Calculated properties

## Y2In2Se5 (P3m1)
r2SCAN+rVV10 results
unit cell volume: 249.5 Å³
number of formula units Z: 1
volume per atom: 27.72 Å³